With r2SCAN, we obtain for Hf2Pd2Ge in P4/mbm an absolute value of eQV_zz/h at the palladium nucleus of 86.6 MHz, a highest Pd NQR frequency of 24.3 MHz, a Ge-site Vzz of 3.61 ×10²¹ V/m², a η of the EFG at Ge of 0.00, an absolute value of eQV_zz/h at the germanium nucleus of 17.1 MHz and a highest Ge NQR frequency of 2.85 MHz.

Calculations on sulfur substituting for oxygen in PtOF2 in Pca21 with HSE06 yield a (+/0) donor level above the valence band of 0.36 eV and a donor ionization energy (+/0) of 2.05 eV.